Calculated properties

formula; symmetry; case; method; remark; result
Ca11Al14O32; C2; La on Ca's site, site 4c at 0.13 0.36 0.39, in the growth that favours it most; r2SCAN with HSE06 band edges; further charges may be stable; formation energy with Fermi level in mid gap -1.20 eV
BiGeTe3; P-31m; -; r2SCAN+rVV10 shifted to the HSE06 gap; -; "theoretical onset above band gap 0.37 eV; onset of direct absorption at 10 per μm 1.63 eV; direct absorption at 589 nm 25 per μm; efficiency of an ideal solar cell 0.5 μm thick by direct absorption 19.8 %"
Sr6RhPt2; P-31m; -; DFT (r2SCAN); -; states at Fermi level with spin-orbit coupling 0.47 per eV per atom
C4H12F4O2Se2Sn2; P-1; at 0.5 GPa; rVV10; -; lowest optical phonon at the zone centre (negative if imaginary) 54.60 cm⁻¹
Au2BaGeSeS3; P1; free carriers (electrons); HSE06 with spin–orbit coupling; -; "Seebeck coefficient at 600 K (doping 1e+18 per cm³) -489 μV/K; Seebeck coefficient at 600 K (doping 1e+19 per cm³) -298 μV/K; Seebeck coefficient at 600 K (doping 1e+20 per cm³) -140 μV/K; Seebeck coefficient at 600 K (doping 1e+21 per cm³) -53 μV/K"
CoFeMn6; P4/mmm; -; DFT (r2SCAN); -; magnetic moment 1.1 μB/atom
Ni3Ge; I4/mmm; -; DFT (r2SCAN); -; bulk modulus 214 GPa
Rb3U3GeSe8; R-3m; -; r2SCAN+rVV10; -; theoretical whole band gap of the insulating spin 2.28 eV